compound & space group & case & method & remark & surface formation energy [J m⁻²] \\
\hline
GeSi7C8(10-11) & No. 186 & - & r²SCAN & may be polar & 3.24 \\
SnHfCa2N4(111) & No. 10 & 2 N termination above Ca2HfSn & r²SCAN & - & 1.03 \\
GaIn2PSb2(11-20) & No. 156 & 4.4 Å thin film & MACE-MPA-0 (machine-learned potential) & - & 0.36 \\
SnIn2Ag2(100) & No. 127 & 12.3 Å thin film & PBEsol & doubtful: the cells may differ in a second way, such as a distortion that only some of them made, so their differences needn't come from the stated change & 0.56 \\
Sc3Se(100) & No. 82 & 11.0 Å thin film & MACE-MPA-0 (machine-learned potential) & - & 1.09 \\
Zr4SiC2(001) & No. 63 & - & r²SCAN & - & 2.04 \\
Au7Li(331) & No. 225 & - & r²SCAN & - & 0.98 \\
β-CrPO4 & Cmcm & (010) surface & r2SCAN+U+rVV10 & - & 1.32 \\